Formula  Space group  Method  Density of states at the Fermi level [per eV per atom]
YNiRh  #74  r²SCAN  0.92
YZnAl2  Cmcm  r²SCAN  0.60
LaCuAl$_{11}$  #12  r²SCAN  0.41
USnN  #129  r²SCAN  0.54
Sr$_{2}$CaCu$_{2}$  #127  r²SCAN  0.62
CuMnS$_{4}$  #14  r²SCAN  0.29
YIr$_{2}$GeSi  #129  r²SCAN  0.40
Ba2MnPt4Ga3  P-4m2  r²SCAN  0.44
Sc$_{3}$ZnC  #74  r²SCAN  0.85
YbCu$_{2}$Si$_{2}$  #139  r²SCAN  0.52
Co$_{7}$Pt  #225  r²SCAN  0.81
Ta3Fe8Ga  P3m1  r²SCAN  0.56
LaZnSn  #187  r²SCAN  0.56
Mg$_{4}$PdAgAu$_{2}$  #166  r²SCAN  0.24
CrSiO2  P2/c  r²SCAN+U  0.16
Ca$_{2}$CuGa$_{3}$  #25  r²SCAN  0.40
Ca$_{3}$YAl$_{8}$  #160  r²SCAN  0.41
Ni$_{5}$ZnTe  #123  r²SCAN  0.38
Ti$_{2}$Ni$_{4}$Zn$_{3}$  #12  r²SCAN  0.42
La$_{8}$Pd$_{5}$Au  #82  r²SCAN  1.03
La6CO5  C2/m  r²SCAN  0.34
Ca$_{2}$Ir$_{2}$InGe$_{3}$  #8  r²SCAN  0.37
Sr$_{2}$Pd$_{3}$GaGe$_{4}$  #115  r²SCAN  0.41
SrIrIn$_{4}$  #51  r²SCAN  0.23
Pd6AgZn5  Immm  r²SCAN  0.21
MgAgSn  #139  r²SCAN  0.32
Ti$_{3}$MnRh$_{2}$Al$_{3}$  #189  r²SCAN  0.46
Ba$_{2}$MgPtAu  #129  r²SCAN  0.62
La$_{2}$ScAg  #99  r²SCAN  0.86
AgSeS  P2/m  r²SCAN  0.46
La$_{16}$Al$_{13}$  #189  r²SCAN  0.71
Y$_{8}$AuIn$_{3}$  #186  r²SCAN  0.76